Q: What does r2SCAN+rVV10 give for SrCaN (C2/m)?
A: The C<sub>44</sub> is 30.0 GPa, the C<sub>55</sub> is 8.3 GPa, the C<sub>66</sub> is 4.9 GPa, the C<sub>15</sub> is 8.6 GPa, the C<sub>25</sub> is -3.5 GPa and the C<sub>35</sub> is -16.7 GPa.

Task: estimate the r2SCAN+U result for Bi2AlCrO6 (R3).
Answer: Cr spin moment magnitude (with SOC) 2.41 μ_B

Q: What does DFT-r2SCAN give for Y4In5Ga2 (P2/m)?
A: The mean atomic volume is 25 Å³/atom.

Task: estimate the r2SCAN+rVV10 result for chromium thiophosphate (C2/m).
Answer: electric field gradient (EFG) V<sub>zz</sub> at chromium nuclei -2.25 ×10²¹ V/m², chromium electric field gradient (EFG) asymmetry parameter 0.76, magnitude of C<sub>Q</sub>(Cr) 8.15 MHz, highest Cr NQR frequency 4.45 MHz, electric field gradient (EFG) V<sub>zz</sub> at phosphorus nuclei -2.88 ×10²¹ V/m² and phosphorus electric field gradient (EFG) asymmetry parameter 0.02

Q: What does DFT-r2SCAN give for the Mössbauer hyperfine parameters of 155Gd in Gd<sub>2</sub>(CN<sub>2</sub>)<sub>3</sub> (R-3c)?
A: The Gd isomer shift relative to the SmPd<sub>3</sub> source is 0.49 mm/s, the eQV_zz(Gd) is -0.30 mm/s, the electric field gradient (EFG) V<sub>zz</sub> at gadolinium nuclei is -0.69 ×10²¹ V/m² and the gadolinium electric field gradient (EFG) asymmetry parameter is 0.00.

Task: estimate the DFT-HSE06 result for Ti5VN3 (Cmmm).
Answer: magnitude of the largest V magnetic moment within atomic spheres 1.09 μ_B and magnitude of the largest Ti magnetic moment within atomic spheres 0.15 μ_B

Task: estimate the r2SCAN+rVV10 result for SbF5 (I4/m).
Answer: effective mass of electrons 0.83 m₀

Task: estimate the DFT-PBEsol result for Ba<sub>3</sub>SrSi<sub>2</sub>(100) (P2<sub>1</sub>/m).
Answer: WF 1.7 eV

Task: estimate the DFT-r2SCAN result for TiMnAs2 (P-3m1).
Answer: 400–700 nm absorption cross section per volume of a sphere in water in the small-particle limit 16 μm²/μm³ and 700–1350 nm absorption cross section per volume of a sphere in water in the small-particle limit 6.3 μm²/μm³

Task: estimate the r2SCAN+rVV10 result for Cu<sub>2</sub>HgI<sub>3</sub>Br (Cm).
Answer: Br 4p orbital occupancy per atom 5.5 and occupied Br 4p band centre relative to the VBM -3.74 eV

Task: estimate the DFT-r2SCAN result for Ac<sub>2</sub>H<sub>2</sub>SeS (P-3m1).
Answer: calculated bandgap energy 2.9 eV

Task: estimate the DFT-r2SCAN result for La<sub>3</sub>Mg<sub>3</sub>IrPt<sub>2</sub> (P-62m).
Answer: perceptual lightness L* 76, CIE 1976 a* coordinate 8, colour coordinate b* 10 and chroma C* 13

Task: estimate the HSE06+D3 result for PS<sub>3</sub>F (Pc).
Answer: effective mass of electrons 1.66 m₀

Task: estimate the DFT-HSE06 result for the point defect Mg<sub>Sc</sub> in Rb<sub>2</sub>TbScTe<sub>4</sub> (P2/m) (remark: further charges may be stable; 4f levels left out).
Answer: trap level E<sub>t</sub> − E<sub>v</sub> (−/0) 0.04 eV and trap depth E<sub>c</sub> − E<sub>t</sub> (−/0) 1.68 eV

Task: estimate the DFT-r2SCAN result for antiperovskite Ni<sub>3</sub>CdN.
Answer: Bader partial charge averaged over Ni sites 0.34 e, Bader partial charge averaged over Cd sites 0.24 e and Bader partial charge averaged over N sites -1.24 e

Q: What does mBJ give for Al<sub>4</sub>Sn<sub>2</sub>TeS (I-4) (remark: doubtful)?
A: The effective mass of electrons is 0.18 m₀.

Task: estimate the vdW-DF-C09 result for Li<sub>2</sub>TlAlSe<sub>4</sub> (I-4) (-3% equibiaxial strain in (001), other strain components zero).
Answer: strain energy 10.73 meV per atom and half-trace of the in-plane stress tensor (compression negative) -2.459 GPa

Task: estimate the r2SCAN+rVV10 result for cubic Cs<sub>2</sub>TeBr<sub>6</sub>(111) on top of tetragonal Bi<sub>2</sub>O<sub>2</sub>Se(101).
Answer: work of separation per unit area 0.36 J/m^2, shortest nearest-neighbor distance across the interface 3.05 Å and interface dipole barrier -0.03 eV

Task: estimate the DFT-r2SCAN result for Zr4NiSi4 (C2/m).
Answer: Zr 4d PDOS at E<sub>F</sub> (states/eV/Zr atom) 0.83, Ni 3d PDOS at E<sub>F</sub> (states/eV/Ni atom) 0.84 and Si 3p PDOS at E<sub>F</sub> (states/eV/Si atom) 0.14

Q: What does DFT-HSE06 give for CaHgPb (P6<sub>3</sub>/mmc)?
A: The calculated bandgap energy is 0.0 eV.

Q: What does DFT-r2SCAN give for Pd<sub>2</sub>AuSn<sub>2</sub> (P-3m1)?
A: The ΔE<sub>f</sub> is -0.4 eV/atom.

Task: estimate the Boltzmann equation in the hybrid HSE06 result for TmAgW<sub>2</sub>O<sub>8</sub> (C2/m).
Answer: fraction of the lattice thermal conductivity due to wave-like tunneling at 300 K with the HSE06 hybrid functional 23.16 %, ratio of maximum to minimum directional lattice thermal conductivity at 300 K from the Boltzmann transport equation with HSE06 1.18, lattice contribution to the thermal conductivity at 300 K, minimized over direction (Boltzmann equation, HSE06 hybrid functional) 1.35 W m-1 K-1, mean relative phonon linewidth at 300 K (HSE06) 3.9 % and HSE06-BTE ⟨κ<sub>l</sub>⟩ at 300 K 1.50 W m-1 K-1

Task: estimate the DFT-r2SCAN result for the (101) surface of Fe5Co (P4/mmm).
Answer: E<sub>surf</sub> 2.7 J/m^2

Q: What does DFT-r2SCAN give for Hf<sub>2</sub>Pd<sub>2</sub>AlSb (I-42d)?
A: The energy above the convex hull is 0.0 meV per atom, the E<sub>coh</sub> per atom is 5.28 eV/atom, the ρ is 9.80 g cm⁻³ and the energy of formation including the spin-orbit interaction is -0.765 eV/atom.